First-principles data

| Formula | Symmetry | System | Theory | Remark | Result |
|---|---|---|---|---|---|
| Ge2SiS4 | P21/c | S vacancy, site 4e at 0.25 0.54 0.41 | r2SCAN+rVV10 with HSE06 band edges | further charges may be stable | (2+/0) charge transition level above the VBM 0.98 eV; (2+/0) charge transition level below the CBM 2.06 eV |
| lanthanum diarsenide | Cc | H at an interstitial site (H_i) | HSE06 | - | (+/-) charge transition level above the VBM 0.93 eV; (+/-) charge transition level below the CBM 0.12 eV |